Simulation summary

Lu6VSb2 [P-62m, No. 189], transition: Curie; PBE force theorem; paramagnetic Curie temperature θp (force theorem): 95 K; width of the magnon spectrum from force-theorem calculations: 86 meV
Ga28In8N36:Ba (10 nm thick); VASP (PBE+U); defect level position above Ev: 1.012 eV; nonradiative electron capture barrier: 0.478 eV; log10(τ_SRH): -3.99 s; log₁₀ of the internal quantum efficiency ηi at J = 10 A/cm²: 1.93 %
CdHgSe2 [R3m, No. 160]; PBEsol; C44: 12.68 GPa; ν (Hill average): 0.370; polycrystalline longitudinal sound velocity: 3.234 km s⁻¹; transverse acoustic velocity vT in polycrystalline form: 1.467 km s⁻¹; Debye temperature from elastic constants: 161.0 K
NaCl-type tin monoselenide; PET-OMAD-S (machine-learned potential); Hill-averaged shear modulus GH: 22.42 GPa; VRH-averaged elastic modulus E: 59.40 GPa; C11: 136.3 GPa; C12: 16.61 GPa; C44: 9.94 GPa; largest normal-mode wavenumber at the simulation cell's Brillouin-zone center: 72.95 cm-1 [experimental value: SnSe (Pnma): shear modulus 9.7 GPa (ultrasonic pulse echo), Young's modulus 26.4 GPa (ultrasonic pulse echo)]
lithium tetrahydroborate [Cc, No. 9]; PBE; ρ: 0.71 g/cm3; energy above the lowest-energy combination of other phases: 12 meV per atom; cohesive energy Ec: 3.15 eV atom⁻¹ [experimental value: LiBH4 (phase not stated): density 0.66 g/cm³ (298 K, orthorhombic)]
Ni4Zn3Si [Im-3m]; r²SCAN; net magnetization: 0.00 μB/atom
Sr3CaNb2O9 [P-3c1]; r²SCAN; net magnetization: 0.00 μB/atom
PmHBr2 [P6_3/mmc, No. 194]; rev-vdW-DF2 (remark: 4f levels left out); ionisation energy of a free-standing layer: 7.10 eV; theoretical ΔE (lowest direct gap − fundamental gap, free-standing 1L): 0.08 eV; theoretical band gap increase from bulk to freestanding monolayer: 0.39 eV; vacuum-level shift from one side of a freestanding layer to the other: 0.00 eV
Sc3RhN [P4/nmm, No. 129]; r²SCAN; ρ: 5.21 g/cm3; energy above the lowest-energy combination of other phases: 54 meV per atom; cohesive energy Ec: 5.72 eV atom⁻¹; D(EF): 0.40 per eV per atom
CsKMg2F6 [Fm-3m, No. 225]; r²SCAN; atomic volume: 13.8 Å³ per atom
cobalt antimony sulfide [P2_13, No. 198]; PBEsol; K0: 136 GPa
KSnP [P6_3mc, No. 186]; PBEsol (remark: without LO-TO splitting); top zone-centre optical mode: 311 cm-1